First-principles data

Mn7SbO12 [Cm] by PBE+U → volume of the unit cell 439.2 Å³, number of formula units Z 2